compound & space group & system & method & remark & result \\
\hline
quartz (SiO$_2$) & P3$_2$21, no. 154 & C–Hf defect pair (CO–HfSi) & HSE06 & C_O–Hf_Si(-1) has rearranged away from the named sites & acceptor level (0/-1) above E$_v$ 4.06 eV; acceptor level (0/-1) below E$_c$ 3.72 eV \\
hexagonal Al$_4$SiC$_4$ & - & B dopant on a C site (BC), 2b position, fractional coordinates 1/3, 2/3, 0.21 & HSE06 & further charges may be stable & acceptor level (0/-1) above E$_v$ 0.32 eV; acceptor level (0/-1) below E$_c$ 1.61 eV \\
δ-GeS$_2$ & - & Al dopant on a Ge site (AlGe) & DD-RSH-CAM & further charges may be stable & donor level (+1/0) above E$_v$ 0.43 eV; donor level (+1/0) below E$_c$ 3.68 eV; acceptor level (0/-1) above E$_v$ 1.15 eV; acceptor level (0/-1) below E$_c$ 2.97 eV \\
orthorhombic Zr$_3$O$_3$N$_2$ & Cmcm, no. 63 & Ni dopant on a Zr site (NiZr), 4c lattice site at (0, 0.19, 0.25) in reduced coordinates & r2SCAN with HSE06 band edges & - & donor level (+1/0) above E$_v$ 0.59 eV; donor level (+1/0) below E$_c$ 3.48 eV; acceptor level (0/-1) above E$_v$ 0.89 eV; acceptor level (0/-1) below E$_c$ 3.19 eV; double acceptor level (-1/-2) above E$_v$ 1.64 eV; double acceptor level (-1/-2) below E$_c$ 2.44 eV \\
orthorhombic Mg$_2$GaSbN$_4$ & Pmn2$_1$, no. 31 & Si dopant on a Sb site (SiSb) & r2SCAN with HSE06 band edges & further charges may be stable & acceptor level (0/-1) above E$_v$ 1.15 eV; acceptor level (0/-1) below E$_c$ 1.49 eV \\
AgMgVO4 & Pnma & V vacancy & HSE06 & further charges may be stable & transition level (+2/-1) above E$_v$ 1.19 eV; transition level (+2/-1) below E$_c$ 2.63 eV; double acceptor level (-1/-2) above E$_v$ 1.65 eV; double acceptor level (-1/-2) below E$_c$ 2.17 eV; transition level (-2/-4) above E$_v$ 2.28 eV; transition level (-2/-4) below E$_c$ 1.54 eV \\
orthorhombic CuC$_2$N$_3$ & Cmcm, no. 63 & Mg dopant on a Cu site (MgCu) & r2SCAN+rVV10 with HSE06 band edges & - & donor level (+1/0) above E$_v$ 3.17 eV; donor level (+1/0) below E$_c$ 0.23 eV; acceptor level (0/-1) above E$_v$ 3.30 eV; acceptor level (0/-1) below E$_c$ 0.10 eV \\
tetragonal MgAs$_2$ & I4$_1$22, no. 98 & C dopant on an As site (CAs) & r2SCAN with HSE06 band edges & - & donor level (+1/0) above E$_v$ 0.30 eV; donor level (+1/0) below E$_c$ 1.18 eV; acceptor level (0/-1) above E$_v$ 0.55 eV; acceptor level (0/-1) below E$_c$ 0.94 eV \\
SrCaSe2 & P4/nmm & La on Ca's site & DD-RSH-CAM & further charges may be stable & donor level (+1/0) above E$_v$ 3.45 eV; donor level (+1/0) below E$_c$ 0.17 eV \\
C40 MoSi$_2$ & - & C dopant on a Si site (CSi) & r2SCAN with HSE06 band edges & - & transition level (-2/-4) above E$_v$ 0.48 eV; transition level (-2/-4) below E$_c$ 0.06 eV \\
tetragonal Ca$_3$BN$_3$ & P4/mmm, no. 123 & B-on-N antisite (BN), Wyckoff site 2g, x = 0, y = 0, z = 0.33 & r2SCAN with HSE06 band edges & further charges may be stable & double acceptor level (-1/-2) above E$_v$ 0.73 eV; double acceptor level (-1/-2) below E$_c$ 0.59 eV \\
4H-ZnS & - & S self-interstitial ($\mathrm{S_{i}}$) & r2SCAN with HSE06 band edges & - & double donor level (+2/+1) above E$_v$ 0.03 eV; double donor level (+2/+1) below E$_c$ 3.37 eV; donor level (+1/0) above E$_v$ 0.66 eV; donor level (+1/0) below E$_c$ 2.75 eV; transition level (0/-2) above E$_v$ 3.11 eV; transition level (0/-2) below E$_c$ 0.30 eV \\
Al3O3N & R-3m & interstitial H & DD-RSH-CAM & - & transition level (+1/-1) above E$_v$ 4.50 eV; transition level (+1/-1) below E$_c$ 2.81 eV \\
rhombohedral Bi$_6$TeO$_{12}$ & R-3, no. 148 & Pb dopant on a Bi site (PbBi) & r2SCAN+rVV10 with HSE06 band edges & further charges may be stable & transition level (+1/-1) above E$_v$ 1.11 eV; transition level (+1/-1) below E$_c$ 2.42 eV \\
cubic BaF$_2$ & Fm-3m, no. 225 & Mn dopant on a Ba site (MnBa) & DD-RSH-CAM & further charges may be stable & triple donor level (+3/+2) above E$_v$ 1.79 eV; triple donor level (+3/+2) below E$_c$ 10.67 eV; double donor level (+2/+1) above E$_v$ 3.66 eV; double donor level (+2/+1) below E$_c$ 8.80 eV; donor level (+1/0) above E$_v$ 5.46 eV; donor level (+1/0) below E$_c$ 7.00 eV \\
Mg2ZnP2 & P3m1 & interstitial H & DD-RSH-CAM & - & transition level (+1/-1) above E$_v$ 1.14 eV; transition level (+1/-1) below E$_c$ 0.63 eV \\
monoclinic AlV$_3$O$_9$ & C2/c, no. 15 & vanadium vacancy ($\mathrm{Vac_{V}}$), Wyckoff position 8f (0.12, 0.1, 0.18) & HSE06 & further charges may be stable & triple acceptor level (-2/-3) above E$_v$ 3.84 eV; triple acceptor level (-2/-3) below E$_c$ 0.05 eV \\
tetragonal Cd$_5$OS$_4$ & I-4m2, no. 119 & Tb dopant on a Cd site (TbCd), Wyck. 4e, frac. coords [0, 0, 0.22] & r2SCAN with HSE06 band edges & 4f levels left out & donor level (+1/0) above E$_v$ 1.72 eV; donor level (+1/0) below E$_c$ 0.02 eV \\
tetragonal AuCl & I4$_1$/amd, no. 141 & S dopant on a Cl site (SCl) & r2SCAN+rVV10 with HSE06 band edges & - & acceptor level (0/-1) above E$_v$ 1.07 eV; acceptor level (0/-1) below E$_c$ 1.08 eV \\
monoclinic ordered CuGaSe$_{1.5}$S$_{0.5}$ & C2, no. 5 & Ni dopant on a Cu site (NiCu) & DD-RSH-CAM & - & donor level (+1/0) above E$_v$ 1.56 eV; donor level (+1/0) below E$_c$ 0.52 eV \\
AgCuCdSiTe4 & I-4 & Te vacancy & DD-RSH-CAM & further charges may be stable & transition level (+2/0) above E$_v$ 0.07 eV; transition level (+2/0) below E$_c$ 1.31 eV; transition level (0/-2) above E$_v$ 1.31 eV; transition level (0/-2) below E$_c$ 0.08 eV \\
beta-Ga$_2$O$_3$ & - & vacancy–H defect pair ($\mathrm{V_{O}}$–$\mathrm{H_{i}}$) & HSE06 & the atom fills the vacancy & transition level (+3/+1) above E$_v$ 2.26 eV; transition level (+3/+1) below E$_c$ 1.92 eV \\
triclinic SrSbS$_2$F & P-1, no. 2 & Sn dopant on a Sb site (SnSb), Wyck. 2i, x/a = 0.27, y/b = 0.6, z/c = 0.63 & DD-RSH-CAM & - & donor level (+1/0) above E$_v$ 1.34 eV; donor level (+1/0) below E$_c$ 1.11 eV; acceptor level (0/-1) above E$_v$ 1.45 eV; acceptor level (0/-1) below E$_c$ 1.00 eV \\
rosiaite-type CaSb$_2$O$_6$ & - & N dopant on an O site (NO) & HSE06 & further charges may be stable & acceptor level (0/-1) above E$_v$ 3.06 eV; acceptor level (0/-1) below E$_c$ 1.72 eV \\
orthorhombic CsLiHgS$_2$ & Cmme, no. 67 & Li vacancy (VLi) & r2SCAN+rVV10 with HSE06 band edges & further charges may be stable & transition level (+3/+1) above E$_v$ 0.05 eV; transition level (+3/+1) below E$_c$ 3.45 eV; transition level (+1/-1) above E$_v$ 0.90 eV; transition level (+1/-1) below E$_c$ 2.59 eV \\
monoclinic GaAlTe$_3$ & Cc, no. 9 & H interstitial ($\mathrm{H_{i}}$) & r2SCAN+rVV10 with HSE06 band edges & - & transition level (+1/-1) above E$_v$ 0.71 eV; transition level (+1/-1) below E$_c$ 0.69 eV \\
CuZn2AlS4 & I-42m & In on Zn's site & DD-RSH-CAM & further charges may be stable & transition level (+1/-1) above E$_v$ 3.28 eV; transition level (+1/-1) below E$_c$ 0.66 eV \\
chalcopyrite BeSiP$_2$ & - & Si vacancy (VSi) & HSE06 & further charges may be stable & double donor level (+2/+1) above E$_v$ 0.35 eV; double donor level (+2/+1) below E$_c$ 1.52 eV; donor level (+1/0) above E$_v$ 0.89 eV; donor level (+1/0) below E$_c$ 0.99 eV \\
orthorhombic TlTaS$_3$ & Pnma, no. 62 & P dopant on a S site (PS), 4c lattice site at (0.31, 0.25, 0.5) in reduced coordinates & r2SCAN with HSE06 band edges & - & triple donor level (+3/+2) above E$_v$ 0.71 eV; triple donor level (+3/+2) below E$_c$ 0.38 eV \\
α-AgGaO$_2$ & R-3m, no. 166 & F dopant on an O site (FO) & r2SCAN with HSE06 band edges & further charges may be stable & donor level (+1/0) above E$_v$ 1.98 eV; donor level (+1/0) below E$_c$ 0.04 eV \\
monoclinic RbBiCr$_4$O$_{14}$ & P2$_1$/c, no. 14 & Pb dopant on a Bi site (PbBi) & HSE06 & - & transition level (+1/-1) above E$_v$ 1.24 eV; transition level (+1/-1) below E$_c$ 2.19 eV \\
monoclinic PdSO$_4$ & C2/c, no. 15 & N dopant on an O site (NO), Wyckoff position 8f (0.17, 0.06, 0.79) & HSE06 & - & acceptor level (0/-1) above E$_v$ 2.21 eV; acceptor level (0/-1) below E$_c$ 0.94 eV \\